ClIK in #139 by r2SCAN, of the electrons alone, at long wavelengths -> refractive index anisotropy (Δn) 0.621, refraction index 1.808
Ca in a 700 nm thick Ga17In19N36 layer doped to 1 × 10¹⁷ cm⁻³ by VASP (HSE06 on PBE+U geometries) -> transition level referenced to the VBM 0.5157 eV, log₁₀ of the SRH-limited carrier lifetime -8.41 s, open-circuit voltage 1.09 V, log₁₀ Jd -17.7 A/cm²
BaBeF4 in I41/a by DD-r2SCANH with spin-orbit coupling -> DD-r²SCANH Eg(min. direct) − Eg(fundamental) 0.09 eV
BaPt3Se4 in P4/m, temperature: 300 by r2SCAN meta-GGA -> four-phonon scattering fraction for heat-carrying modes at room temperature from the Boltzmann transport equation with r2SCAN 9 %, Λ at κ_cum/κL = 0.5 (r2SCAN phonon BTE, 300 K) 47.1 nm
Lu2O13Te5 in #2 by r2SCAN+D4 -> computed band gap 3.40 eV
CeCoGa5 in #123 by r2SCAN meta-GGA -> E_f -0.43 eV atom⁻¹
tellurium(I) iodide (TeI) in #164 by vdW-DF-cx -> E_f -0.05 eV atom⁻¹ [expt.: TeI (α, P-1): formation enthalpy = -7.95 kJ/mol (298.15 K, vapour pressure)]
Al2AsInSb2 in #119 by DFT (PBEsol) -> computed lowest direct band-gap energy E_dir 0.344 eV